monoclinic intermetallic Fe4NiIr2 (C2/c) by r²SCAN => ΔE_hull 145 meV per atom, atomisation energy per atom 5.39 eV atom⁻¹, total density of states (TDOS) at EF 0.79 per eV per atom, bare linear specific-heat coefficient γb 12.95 mJ/(mol K²), ρ 12.56 g cm⁻³, formation energy E_f calculated with spin–orbit coupling (SOC) -0.026 eV atom⁻¹
amorphous Hf62Mg17Zr15Si6 oxynitride with 11% N by r2SCAN+rVV10 (remark: a learned potential made the glass) => vibrational entropy at 300 K 2.35 k_B per atom, zero-point vibrational energy (ZPVE) 70.2 meV per atom
Ce2PuN3 (Immm) by r²SCAN => ΔE_hull 10 meV per atom, atomisation energy per atom 5.91 eV atom⁻¹, total density of states (TDOS) at EF 0.61 per eV per atom, bare linear specific-heat coefficient γb 8.64 mJ/(mol K²), ρ 9.83 g cm⁻³, formation energy E_f calculated with spin–orbit coupling (SOC) -1.667 eV atom⁻¹
cubic erbium antimonide Er4Sb3 (I-43d) by r2SCAN+rVV10 (remark: 4f levels left out) => ΔE_hull 44 meV per atom, total density of states (TDOS) at EF 0.88 per eV per atom, bare linear specific-heat coefficient γb 14.56 mJ/(mol K²), ρ 9.33 g cm⁻³, formation energy E_f calculated with spin–orbit coupling (SOC) -1.142 eV atom⁻¹